DFT results

- Cu<sub>2</sub>InAlTe<sub>4</sub> [#82], substitutional Si impurity at the Al site: r2SCAN+rVV10 with HSE06 band edges transition level above valence band (+1/0) 1.15 eV, transition level below conduction band (+1/0) 0.40 eV, transition level above valence band (0/-1) 1.22 eV, transition level below conduction band (0/-1) 0.33 eV
- TaSb<sub>2</sub> [#12]: r2SCAN absorption of a small sphere in water (400 to 700 nm) 7.2 μm²/μm³, absorption of a small sphere in water (700 to 1350 nm) 2.9 μm²/μm³
- BiCdS<sub>2</sub>Cl [#62]: r2SCAN calculated least direct gap 2.34 eV, calculated band gap with spin-orbit coupling 1.80 eV
- Ba5Mo3Tc2O15 [R-3m]: r2SCAN calculated band gap 0.00 eV
- RhSb<sub>3</sub> [#204]: r2SCAN colour CIELAB (L*) 80, colour CIELAB (a*) 0.00, colour CIELAB (b*) 0.00, colour CIELAB (C*) 0.00
- GaAs0.25Sb0.75/AlAs on In0.296Ga0.704As(110): HSE06 + spin-orbit coupling electron barrier from the first layer into the second 0.0697 eV, hole barrier from the first layer into the second 1.37 eV, calculated first layer's gap 0.465 eV, calculated second layer's gap 1.90 eV
- Sr<sub>3</sub>ErRhO<sub>6</sub> [#167]: r2SCAN electron density of states mass 14 m_e, effective density of conduction states at 300 K 1.3e+21 per cm³, distance to the next conduction band 0.00 eV, hole mass 5.1 m_e, hole density of states mass 10 m_e, effective density of valence states at 300 K 8.4e+20 per cm³
- WRh<sub>9</sub>Ga<sub>2</sub> [#123]: r2SCAN absorption of a small sphere in water (400 to 700 nm) 8.7 μm²/μm³, absorption of a small sphere in water (700 to 1350 nm) 3.1 μm²/μm³
- Ga<sub>3</sub>As<sub>2</sub>Sb [#31]: WC calculated band gap 0.00 eV
- YMnNi<sub>2</sub> [#166]: r2SCAN resistivity times mean free path along worst axis 32.4 ×10⁻¹⁶ Ω m²
- Rb<sub>6</sub>O<sub>2</sub>ClBr [#65]: HSE06 formation energy -1.33 eV per atom
- MgTe [#166], uniaxial strain ∥ [11-20]: -2%: vdW-DF calculated smallest direct gap 2.470 eV; vs measured: unstrained MgTe (zincblende, F-43m): band gap 3.4 eV (direct, low temperature)
- ZnSiAsP [I212121], electrons: HSE06 + spin-orbit coupling Seebeck coefficient at 300 K (doping 1e+18 per cm³) -448 μV/K, Seebeck coefficient at 300 K (doping 1e+19 per cm³) -256 μV/K, Seebeck coefficient at 300 K (doping 1e+20 per cm³) -104 μV/K, Seebeck coefficient at 300 K (doping 1e+21 per cm³) -31 μV/K
- Cu6MgO8 [Fm-3m]: r2SCAN (remark: without LO-TO splitting) highest zone-center phonon 620 cm⁻¹
- Y<sub>3</sub>ONSe<sub>2</sub> [#12]: r2SCAN energy above hull 2 meV/atom, cohesive energy 6.16 eV/atom, density 5.19 g/cm³
- BaAg<sub>2</sub>SnS<sub>2</sub>Se<sub>2</sub> [#5], -1% isotropic strain within the (001) plane: PBEsol (remark: without LO-TO splitting) highest zone-center phonon 333 cm⁻¹